Computed values

CrMo<sub>7</sub> (R-3m, no. 166) / DFT-r2SCAN / conventional cell volume (hexagonal axes, 48 atoms) 733.9 Å³
Ga6P3AsSb2 (P3m1) / DFT-HSE06 / cell volume V 282.1 Å³ / number of atoms in the cell 12 / volume per atom 23.51 Å³
SrBa<sub>2</sub>SiCl<sub>2</sub> (Immm, no. 71) / DFT-HSE06 / unit-cell volume 423.2 Å³ / number of atoms in the cell 12 / volume per atom 35.26 Å³
tin(II) oxide (Fm-3m, no. 225) / DFT-PBE / conventional cell volume (Z = 4) 134.1 Å³
Cu3GeS4 (P-43m) / r2SCAN+rVV10 / cell volume 160.6 Å³ / number of atoms in the cell 8
HgMg<sub>5</sub>O<sub>6</sub> (C2/m, no. 12) / rev-vdW-DF2 / volume of the conventional unit cell (24 atoms) 249.2 Å³
Ni<sub>7</sub>Co<sub>2</sub>Fe<sub>3</sub> (P-4m2, no. 115) / DFT-PBEsol / volume of the conventional unit cell (Z = 1) 126.9 Å³
hexagonal Mn3Ge (P63/mmc) / HSEsol / cell volume V 123.8 Å³ / number of formula units Z 2
Sn<sub>8</sub>AgPd<sub>3</sub> (Pm-3m, no. 221) / DFT-r2SCAN / volume of the unit cell (12 atoms) 280.2 Å³
Ga<sub>3</sub>Cu<sub>3</sub>Ag (I4mm, no. 107) / r2SCAN+SOC / unit cell volume 198.9 Å³ / number of atoms in the cell 14
InAlP2 (P-4m2) / PBEsol+D3(BJ) / conventional cell volume (4 atoms) 90.13 Å³
alpha-Sr2VO4 (I4/mmm) / vdW-DF (remark: doubtful) / conventional cell volume 193.6 Å³ / number of formula units Z 2 / volume per atom 13.83 Å³
Ta<sub>2</sub>YLaO<sub>8</sub> (P2, no. 3) / DFT-PBEsol / unit cell volume (12 atoms) 154.0 Å³
Sn<sub>4</sub>S<sub>7</sub>O (P1, no. 1) / DFT-PBEsol / unit-cell volume 315.0 Å³ / number of formula units Z 1 / volume per atom 26.25 Å³
NiPtCoFe (R3m, no. 160) / EAM (force field) / unit-cell volume (hexagonal axes) 143.9 Å³ / number of formula units Z 3
bcc metallic silver / DFT-r2SCAN / unit cell volume (2 atoms) 34.86 Å³ / volume per atom 17.43 Å³
AgSbF4 (C2221) / r2SCAN+rVV10 / unit cell volume 373.0 Å³ / number of formula units Z 4 / volume per atom 15.54 Å³
ScPuO4 (R-3m) / r2SCAN+U / unit-cell volume (hexagonal axes) 209.7 Å³ / number of formula units Z 3
ordered In0.5Ga0.25Al0.25N (#156) / PET-MAD-S 1.6 (machine-learned potential) / unit cell volume (8 atoms) 105.4 Å³ / volume per atom 13.17 Å³
Sc<sub>2</sub>CuTe<sub>2</sub>F<sub>4</sub> (P4mm, no. 99) / r2SCAN+rVV10 / cell volume (Z = 6) 1085 Å³ / volume per atom 20.09 Å³
GaScBi<sub>2</sub>O<sub>6</sub> (R3, no. 146) / vdW-DF3-opt2 / volume of the conventional unit cell (hexagonal axes, 30 atoms) 387.3 Å³ / volume per atom 12.91 Å³
InAl4P2N3 (R3m) / DFT-r2SCAN / unit cell volume (hexagonal axes) 452.0 Å³ / number of formula units Z 3
VNbO<sub>5</sub> (Pmn2<sub>1</sub>, no. 31) / DFT-PBEsol / cell volume 184.0 Å³ / number of atoms in the cell 14 / volume per atom 13.15 Å³
Ga<sub>4</sub>Au<sub>3</sub>Ba (P4/mmm, no. 123) / DFT-r2SCAN / volume of the unit cell (8 atoms) 172.3 Å³ / volume per atom 21.54 Å³
Ga<sub>4</sub>PAs<sub>2</sub>Sb (P-42m, no. 111) / GFN1-xTB (tight binding) / cell volume V 198.4 Å³ / number of formula units Z 1
SiGe (R-3m, no. 166) / DFT (LDA) / volume of the conventional unit cell (hexagonal axes) 247.2 Å³ / number of formula units Z 6
aluminium antimonide / r2SCAN+D3(BJ) / volume of the conventional unit cell (8 atoms) 233.1 Å³
UPtAs (Cc) / DFT-r2SCAN / unit cell volume 256.2 Å³ / number of formula units Z 4
CeLa<sub>2</sub>O<sub>5</sub> (R-3m, no. 166) / DFT-r2SCAN / unit-cell volume (hexagonal axes) 734.4 Å³ / number of formula units Z 6
V<sub>14</sub>Si<sub>5</sub>O<sub>24</sub> (P-3m1, no. 164) / DFT-r2SCAN / conventional cell volume 430.4 Å³ / number of formula units Z 1
Zn<sub>2</sub>CdMg<sub>2</sub>O<sub>5</sub> (R3m, no. 160) / DFT-PBEsol / conventional cell volume (hexagonal axes) 379.5 Å³ / number of atoms in the cell 30
MnNiZn2Ge2 (P-4m2) / DFT-r2SCAN / unit cell volume 87.66 Å³ / number of formula units Z 1